DFT results

r²SCAN predicts that Ca$_{2}$Ni$_{2}$Si (space group No. 15) has an interband ε2 (0.5 eV) of 40, an interband ε2 (0.75 eV) of 30, an interband ε2 (1 eV) of 22, an interband ε2 (1.25 eV) of 20, an interband ε2 (1.5 eV) of 22 and an interband ε2 (2 eV) of 15.

r²SCAN predicts that Sc$_{2}$Ni$_{2}$BiSb (space group No. 6) has a r2SCAN gap without the coupling of 0.30 eV.